First-principles data

Task: estimate the DFT-r2SCAN result for HfGe in Pnma.
Answer: CIELAB lightness L* 76, color coordinate a* 1, CIE b* 4 and metric chroma C*ab 4

Q: What does G0W0+BSE give for Hf2TiGeO8 in C222?
A: The Eb^exc of the direct-exciton ground state is 0.988 eV, the lowest optically allowed excitonic transition energy is 4.451 eV and the BSE refractive index at 589 nm is 2.128.

Q: What does DFT-r2SCAN give for Au_La^× in La2PtAu3Al4 in P-4m2 (30-atom simulation cell)?
A: The DOS within ~0.4 eV of EF is 0.472 states/eV per atom.

Q: What does PET-OMat-S (machine-learned potential) give for Sr4N2Se in Cmcm?
A: The wavenumber of the lowest-lying optical phonon at the Brillouin zone centre (negative if imaginary) is 32.18 cm⁻¹.

Q: What does r2SCAN + spin-orbit coupling give for InAlP2S8 in P222?
A: The valence-band spin splitting is 0.00 meV and the spin splitting of the conduction band is 3 meV.

Q: What does r2SCAN+U shifted to the HSE06 gap give for NaLiMoCl6 in P-31c?
A: The ordinary index no at 589 nm (E ⊥ c) is 1.99 and the refractive index n in the crystallographic c direction at λ = 589 nm is 2.19.

Task: estimate the DFT-HSE06 result for Ir_La in a-La2O3 (mean of the individual site values) (remark: this method missed its lab check; a learned potential made the glass).
Answer: vertical (Franck–Condon) 0 → +1 transition level above the VBM 0.93 eV, Ec − E_vert(0→+1) 3.88 eV, vertical (Franck–Condon) -1 → 0 transition level above the VBM 1.40 eV, Ec − E_vert(-1→0) 3.42 eV, vertical (Franck–Condon) -1 → -2 transition level above the VBM 3.99 eV and Ec − E_vert(-1→-2) 0.82 eV

Task: estimate the DFT-r2SCAN result for Pd5Cu2Sb in I4/mmm (remark: metallic, and in good metals electrons carry most of the heat).
Answer: Pugh ratio (K/G) 3.52, longitudinal sound velocity 4.58 km s⁻¹, sound velocity vT (shear mode) 2.08 km s⁻¹, average acoustic velocity 2.35 km s⁻¹, characteristic Debye temperature Θ 285 K and amorphous limit of the lattice thermal conductivity 0.81 W/mK

Q: What does DFT-r2SCAN give for the (110) surface plane of η-Zr4Pd2O (Zr2Pd termination above ZrO)?
A: The work function is 3.6 eV.

Task: estimate the DFT-r2SCAN result for Sr4RhAu in P4/mmm.
Answer: K0 31 GPa

Q: What does PET-OMat-S (machine-learned potential) give for ScPtPdCu in Pmmm?
A: The V/N is 15 Å³ per atom.

Task: estimate the r2SCAN+U result for SrNiPdO4 in Imma.
Answer: calculated Eg 0.6 eV

Q: What does PBEsol+DMFT give for Co2PtPdSi2 in P4mm?
A: The largest persistent d-electron local moment in the paramagnet is 0.237 Bohr magnetons and the largest instantaneous d-shell magnetic moment is 1.358 Bohr magnetons.

Q: What does DFT-r2SCAN give for EuCuIn4 in Cmcm?
A: The largest on-site spin moment (sphere-integrated) is 6.86 Bohr magnetons.

Task: estimate the r2SCAN+rVV10 result for P42/mnm IrO2(100) on Pbam Ti9Se2(010).
Answer: work per unit area to separate the interface into two free surfaces 4.85 J/m2, smallest cross-interface atomic separation 1.82 Å and ΔΦ (IrO2 relative to Ti9Se2) 2.11 eV

Task: estimate the r2SCAN+rVV10 result for C15H10MnO7 in C2/c.
Answer: average Bader volume per Mn atom 9.8 Å³, average Bader volume per H atom 4.6 Å³, average Bader volume per C atom 9.4 Å³ and average Bader volume per O atom 16.4 Å³

Q: What does DFT-r2SCAN give for Ba2AgO2Cl2 in I4/mmm?
A: The ε″ (interband, 3 eV) is 0.34 and the ε″ (interband, 5 eV) is 0.55.

Task: estimate the DFT-r2SCAN result for Hf6PtIn2 in P-62m.
Answer: CIELAB lightness L* 76, color coordinate a* 0.00, CIE b* 0.00 and metric chroma C*ab 0.00

Q: What does r2SCAN+rVV10 give for C8H14ClN3O4 in P-1?
A: The energy above the convex hull is 235 meV/atom, the E_coh is 4.44 eV/atom and the density is 1.54 g/cm3.

Task: estimate the DFT-r2SCAN result for FrLiAmO3 in Cmcm.
Answer: DOS(EF) (with SOC) 0.27 per eV per atom

Q: What does DFT-r2SCAN give for gallium orthotantalate in Cmmm (+1% uniaxial deformation along [100])?
A: The strain energy per atom is 1.775 meV/atom and the uniaxial normal stress (compression negative) is 5.476 GPa.

Task: estimate the DFT-r2SCAN result for Ba2Pd12As7 in P-3.
Answer: density of states at the Fermi level 0.58 per eV per atom

Q: What does DFT-r2SCAN give for Na3LaBi2S6 in C2/m?
A: The mean Bader charge on sodium atoms is 0.87 e, the mean Bader charge on lanthanum atoms is 1.92 e, the mean Bader charge on bismuth atoms is 1.38 e and the mean Bader charge on sulfur atoms is -1.21 e.

Task: estimate the vdW-DF2 result for CuGe2As3 in Imm2.
Answer: DOS within ~0.2 eV of EF 0.188 states/eV per atom